Calculated properties

According to DFT (r2SCAN), hexagonal AuN2STi4 (P-6m2, no. 187) has a formation energy of -1.5 eV per atom.
At the r2SCAN with spin–orbit coupling level, rhombohedral cadmium sulphide (R3m, no. 160) shows an intrinsic Seebeck coefficient along the a axis at 900 K of -634 μV K⁻¹ and a Seebeck tensor component S_cc at 900 K without doping of -697 μV K⁻¹.
According to DFT (r2SCAN), tetragonal Ni4P4V5 (I4/m, no. 87) (remark: metallic, and in good metals electrons carry most of the heat) has a K/μ of 1.96, a speed of longitudinal sound waves of 7.53 km/s, a shear wave velocity of 4.15 km/s, an average sound velocity of 4.62 km/s, a Debye temperature of 607 K and a minimum lattice thermal conductivity κ_min of 1.7 W/m-K.
According to DFT (LDA), tetragonal Br2ClInMg (P4/mmm, no. 123) (+3% strain along the [110] axis, no transverse cell relaxation) (remark: without LO-TO splitting) has a highest Γ-point phonon frequency of 366 1/cm.
At the DFT (r2SCAN) level, tetragonal MoTiZn2 (P4/mmm, no. 123) shows an unscreened Drude ħω_p of 4.31 eV, a minimum Drude plasma frequency over polarization directions of 3.09 eV, a lowest plasmon excitation energy of 16.20 eV, a solar absorptivity of the opaque material of 41 %, a luminous transmittance T_lum for a 10 nm thin film of 17 % and an energy width ΔE of the hyperbolic window of 0.00 eV.
At the r2SCAN+rVV10 shifted to the HSE06 gap level, tetragonal CsLaSe4 (P4/nbm, no. 125) shows a long-wavelength index of refraction of 2.47, a high-frequency dielectric constant of 6.11, a RI at 589 nm of 2.71, a birefringence in the long-wavelength limit of 0.408, an optical birefringence at 589 nm of 0.553 and a direct absorption onset at α = 1 μm⁻¹ of 2.40 eV.
According to evGW0@r2SCAN, trigonal InO3Si (P-31m, no. 162) (-1% [1-100] uniaxial strain) has a theoretical minimum direct band gap of 4.616 eV.
According to r2SCAN+rVV10, C12H6Cl2N4O5 (P-1) has an electron effective mass m_n* (density of states) of 8.2 m0, a 300 K effective density of conduction-band states N_C of 5.9e+20 cm⁻³, an energy difference between the first and second conduction bands of 0.01 eV, a hole mass of 6.7 m0, an effective hole mass for density of states calculations of 7.0 m0 and an effective density of states in the valence band at 300 K of 4.7e+20 cm⁻³.